Calculated properties

r2SCAN+rVV10 gives C9H13FN6O3 (space group P-1) an enthalpy of formation of -0.42 eV/atom. r2SCAN+U predicts that Li2AcNpF8 (lithium actinium neptunium fluoride) (space group I-4, tetragonal) has an enthalpy of formation of -3.93 eV/atom. r2SCAN+rVV10 predicts that MnMoS4Cl (space group P4/nmm, tetragonal) has an enthalpy of formation of -0.64 eV/atom. DFT-PBEsol gives ordered In0.6Al0.4P0.8Sb0.2 (space group R3m, rhombohedral) an enthalpy of formation of -0.24 eV/atom.